Simulation summary

Formula	Symmetry	Theory	Result
marcasite-type chromium diantimonide	-	r2SCAN	plasma frequency ω_p 1.43 eV; root-mean-square Fermi velocity 2.70 ×10⁵ m/s; electrical resistivity times electron MFP 76.4 ×10⁻¹⁶ Ω m²; minimum plasma frequency 0.88 eV; maximum plasma frequency 1.94 eV; ρ_0λ along the best axis 52.0 ×10⁻¹⁶ Ω m²
Y3Ga2Al7	Cmmm	r2SCAN	plasma frequency ω_p 3.74 eV; root-mean-square Fermi velocity 5.97 ×10⁵ m/s; electrical resistivity times electron MFP 22.2 ×10⁻¹⁶ Ω m²; minimum plasma frequency 2.97 eV; maximum plasma frequency 4.25 eV; ρ_0λ along the best axis 17.6 ×10⁻¹⁶ Ω m²
SrSc4Pt5	P4/mmm	r2SCAN	plasma frequency ω_p 5.30 eV; root-mean-square Fermi velocity 6.39 ×10⁵ m/s; electrical resistivity times electron MFP 12.1 ×10⁻¹⁶ Ω m²; minimum plasma frequency 2.57 eV; maximum plasma frequency 6.23 eV; ρ_0λ along the best axis 9.19 ×10⁻¹⁶ Ω m²
ZnMnN	Cm	r2SCAN	plasma frequency ω_p 3.23 eV; root-mean-square Fermi velocity 3.56 ×10⁵ m/s; electrical resistivity times electron MFP 17.8 ×10⁻¹⁶ Ω m²; minimum plasma frequency 2.02 eV; maximum plasma frequency 3.78 eV; ρ_0λ along the best axis 13.4 ×10⁻¹⁶ Ω m²
Hf6RhSb2	P-62m	r2SCAN	plasma frequency ω_p 3.50 eV; root-mean-square Fermi velocity 4.42 ×10⁵ m/s; electrical resistivity times electron MFP 18.0 ×10⁻¹⁶ Ω m²; minimum plasma frequency 1.83 eV; maximum plasma frequency 5.48 eV; ρ_0λ along the best axis 7.57 ×10⁻¹⁶ Ω m²
BaNi4Ga6	P-6m2	r2SCAN	plasma frequency ω_p 4.59 eV; root-mean-square Fermi velocity 5.92 ×10⁵ m/s; electrical resistivity times electron MFP 14.9 ×10⁻¹⁶ Ω m²; minimum plasma frequency 3.16 eV; maximum plasma frequency 6.58 eV; ρ_0λ along the best axis 7.64 ×10⁻¹⁶ Ω m²
BaIr2Ga2	Fddd	r2SCAN	plasma frequency ω_p 0.85 eV; root-mean-square Fermi velocity 3.65 ×10⁵ m/s; electrical resistivity times electron MFP 276 ×10⁻¹⁶ Ω m²; minimum plasma frequency 0.56 eV; maximum plasma frequency 1.12 eV; ρ_0λ along the best axis 175 ×10⁻¹⁶ Ω m²
V13Mo3	Amm2	r2SCAN	plasma frequency ω_p 6.30 eV; root-mean-square Fermi velocity 3.90 ×10⁵ m/s; electrical resistivity times electron MFP 5.16 ×10⁻¹⁶ Ω m²; minimum plasma frequency 6.25 eV; maximum plasma frequency 6.37 eV; ρ_0λ along the best axis 4.96 ×10⁻¹⁶ Ω m²
HfTiAs	P4/nmm	r2SCAN	plasma frequency ω_p 3.89 eV; root-mean-square Fermi velocity 4.48 ×10⁵ m/s; electrical resistivity times electron MFP 15.5 ×10⁻¹⁶ Ω m²; minimum plasma frequency 2.53 eV; maximum plasma frequency 4.41 eV; ρ_0λ along the best axis 12.3 ×10⁻¹⁶ Ω m²
Ta2Rh6B	Fm-3m	r2SCAN	plasma frequency ω_p 3.15 eV; root-mean-square Fermi velocity 3.10 ×10⁵ m/s; electrical resistivity times electron MFP 16.5 ×10⁻¹⁶ Ω m²
ZnIn4	I4/mmm	r2SCAN	plasma frequency ω_p 9.82 eV; root-mean-square Fermi velocity 15.3 ×10⁵ m/s; electrical resistivity times electron MFP 8.09 ×10⁻¹⁶ Ω m²; minimum plasma frequency 9.57 eV; maximum plasma frequency 9.94 eV; ρ_0λ along the best axis 7.84 ×10⁻¹⁶ Ω m²
Ca5LaIn6	Cmmm	r2SCAN	plasma frequency ω_p 4.48 eV; root-mean-square Fermi velocity 7.06 ×10⁵ m/s; electrical resistivity times electron MFP 18.1 ×10⁻¹⁶ Ω m²; minimum plasma frequency 4.16 eV; maximum plasma frequency 4.77 eV; ρ_0λ along the best axis 15.9 ×10⁻¹⁶ Ω m²